Formula & Space group & Case & Functional & Result \\
\hline
AgCuCdSiTe4 & I-4 & +1% biaxial strain parallel to (110) & DFT-PBEsol & lowest Γ-point phonon frequency excluding acoustic modes (imaginary reported as negative) 33.96 cm⁻¹ \\
ordered LaP0.5Sb0.5 & P4/mmm & lattice parameters set to La2AsSb values & DFT-PBEsol & lowest Γ-point phonon frequency excluding acoustic modes (imaginary reported as negative) 61.68 cm⁻¹ \\
NiPt2Pd & P4/mmm & - & DFT-r2SCAN & lowest Γ-point phonon frequency excluding acoustic modes (imaginary reported as negative) 80.47 cm⁻¹ \\
ordered Mg0.8Zn0.2O & I4/m & - & PET-MAD-S 1.6 (machine-learned potential) & lowest Γ-point phonon frequency excluding acoustic modes (imaginary reported as negative) 196.1 cm⁻¹; Tr(κ_L)/3 at 300 K 16.70 W/mK; basal-plane (⊥ c) lattice thermal conductivity at T = 300 K 15.66 W/mK; κ_ph ∥ c at 300 K 18.77 W/mK; lattice thermal conductivity (κ_xx + κ_yy + κ_zz)/3 at 300 K with one isotope per element 17.26 W/mK \\
MoIr5 & Cmmm & external pressure of 12 GPa & DFT-r2SCAN & lowest Γ-point phonon frequency excluding acoustic modes (imaginary reported as negative) 112.8 cm⁻¹ \\
stannite-type CuMn2InSe4 & - & under biaxial strain of -2.25% in the (001) plane, other dimensions fixed & DFT-PBEsol & lowest Γ-point phonon frequency excluding acoustic modes (imaginary reported as negative) 44.65 cm⁻¹ \\
RbK3Na2As2 & P3m1 & -1% strain applied along the [11-20] axis & DFT-r2SCAN & lowest Γ-point phonon frequency excluding acoustic modes (imaginary reported as negative) 48.99 cm⁻¹ \\
Ca2Pt5AuAl4 & Cmmm & +0.75% strain applied along the [001] axis & DFT-r2SCAN & lowest Γ-point phonon frequency excluding acoustic modes (imaginary reported as negative) 16.17 cm⁻¹ \\
YHfTaO6 & P42nm & - & DFT-r2SCAN & lowest Γ-point phonon frequency excluding acoustic modes (imaginary reported as negative) 69.10 cm⁻¹; direction-averaged optical dielectric constant 4.421; directionally averaged long-wavelength refractive index 2.103; optical anisotropy Δn (n_e − n_o) 0.090 \\
zirconium silicate (ZrSiO4) & F-43m & - & DFT-r2SCAN & lowest Γ-point phonon frequency excluding acoustic modes (imaginary reported as negative) 46.85 cm⁻¹ \\
CsZn4BiAs2 & P4/mmm & - & DFT-PBEsol & lowest Γ-point phonon frequency excluding acoustic modes (imaginary reported as negative) -36.26 cm⁻¹ \\
In2Ga4PAs5 & Pmm2 & - & B3LYP & lowest Γ-point phonon frequency excluding acoustic modes (imaginary reported as negative) 52.64 cm⁻¹ \\
tetragonal zircon bismuth vanadate & - & -0.8% strain applied along the [100] axis & DFT-PBEsol & lowest Γ-point phonon frequency excluding acoustic modes (imaginary reported as negative) 64.48 cm⁻¹ \\
Mg2Zn3Se4Te & R3m & -3.6% strain along [1-100], no Poisson relaxation & SevenNet-l3i5 (machine-learned potential) & lowest Γ-point phonon frequency excluding acoustic modes (imaginary reported as negative) 21.62 cm⁻¹ \\
WOF3 & Cmcm & +0.8% biaxial strain parallel to (100) & rVV10 & lowest Γ-point phonon frequency excluding acoustic modes (imaginary reported as negative) 86.62 cm⁻¹ \\
RbKS5 & Cm & - & DFT-PBEsol & lowest Γ-point phonon frequency excluding acoustic modes (imaginary reported as negative) 26.89 cm⁻¹; direction-averaged optical dielectric constant 3.700; directionally averaged long-wavelength refractive index 1.923 \\
BaSrLaNbO6 & Cm & - & SevenNet-0 (machine-learned potential) & lowest Γ-point phonon frequency excluding acoustic modes (imaginary reported as negative) 13.75 cm⁻¹ \\
MgCu2SiSe4 & I-42m & - & DFT-PBEsol & lowest Γ-point phonon frequency excluding acoustic modes (imaginary reported as negative) 52.90 cm⁻¹ \\
WAlO4 & C2/m & +1% biaxial strain parallel to (001) & PET-OMAD-S+D3(BJ) (machine-learned potential) & lowest Γ-point phonon frequency excluding acoustic modes (imaginary reported as negative) 163.9 cm⁻¹ \\
ordered AlP0.8Sb0.2 & I-4 & - & DFT-r2SCAN & lowest Γ-point phonon frequency excluding acoustic modes (imaginary reported as negative) 123.9 cm⁻¹; Tr(κ_L)/3 at 300 K 31.20 W/mK; basal-plane (⊥ c) lattice thermal conductivity at T = 300 K 31.59 W/mK; κ_ph ∥ c at 300 K 30.44 W/mK; lattice thermal conductivity (κ_xx + κ_yy + κ_zz)/3 at 300 K with one isotope per element 31.55 W/mK \\
Mo2RhCo & Pmmm & +3.6% uniaxial strain along [001], other dimensions held & PET-MAD-S 1.6 (machine-learned potential) & lowest Γ-point phonon frequency excluding acoustic modes (imaginary reported as negative) 112.5 cm⁻¹ \\
GaB3As2PSb & Cm & - & DFT-r2SCAN & lowest Γ-point phonon frequency excluding acoustic modes (imaginary reported as negative) 124.8 cm⁻¹ \\
chromium diselenide (CrSe2) & P-3m1 & - & r2SCAN+rVV10 & lowest Γ-point phonon frequency excluding acoustic modes (imaginary reported as negative) 145.6 cm⁻¹ \\
La6SbPSe4 & C2/m & lattice parameters set to La6AsPSe4 values & DFT-r2SCAN & lowest Γ-point phonon frequency excluding acoustic modes (imaginary reported as negative) 79.10 cm⁻¹ \\
Rh3Ag2Sb & P-3m1 & +2.4% biaxial strain parallel to (0001) & PET-OMAD-S (machine-learned potential) & lowest Γ-point phonon frequency excluding acoustic modes (imaginary reported as negative) 74.90 cm⁻¹ \\
In4Ni4BiSb3 & P-43m & - & DFT (LDA) & lowest Γ-point phonon frequency excluding acoustic modes (imaginary reported as negative) 60.73 cm⁻¹ \\
ordered In0.25Al0.75Sb & I-42m & under biaxial strain of +2% in the (100) plane, other dimensions fixed & DFT-PBEsol & lowest Γ-point phonon frequency excluding acoustic modes (imaginary reported as negative) 56.33 cm⁻¹ \\
Al3P2As & C222 & - & PET-OMAD-S (machine-learned potential) & lowest Γ-point phonon frequency excluding acoustic modes (imaginary reported as negative) 94.00 cm⁻¹; Tr(κ_L)/3 at 300 K 34.62 W/mK; lattice thermal conductivity (κ_xx + κ_yy + κ_zz)/3 at 300 K with one isotope per element 34.62 W/mK \\
KLiZnTe2 & I-4m2 & - & PET-OMAD-S (machine-learned potential) & lowest Γ-point phonon frequency excluding acoustic modes (imaginary reported as negative) 70.05 cm⁻¹; Tr(κ_L)/3 at 300 K 1.104 W/mK; basal-plane (⊥ c) lattice thermal conductivity at T = 300 K 1.349 W/mK; κ_ph ∥ c at 300 K 0.614 W/mK; lattice thermal conductivity (κ_xx + κ_yy + κ_zz)/3 at 300 K with one isotope per element 1.128 W/mK \\
ceria (CeO2) & Fm-3m & +1.5% strain applied along the [001] axis & DFT-PBEsol & lowest Γ-point phonon frequency excluding acoustic modes (imaginary reported as negative) 272.9 cm⁻¹ \\
ThTlInF6 & P-6 & -1.5% biaxial strain parallel to (0001) & DFT-PBEsol & lowest Γ-point phonon frequency excluding acoustic modes (imaginary reported as negative) 14.39 cm⁻¹; direction-averaged optical dielectric constant 3.595; directionally averaged long-wavelength refractive index 1.896 \\
Sr4Si3O10 & I4/mmm & - & SevenNet-0 (machine-learned potential) & lowest Γ-point phonon frequency excluding acoustic modes (imaginary reported as negative) 92.74 cm⁻¹ \\